Simulation summary

r²SCAN+rVV10 run on Al2GeSb2 in No. 109 finished: magnetic moment = 0.00 μB/formula unit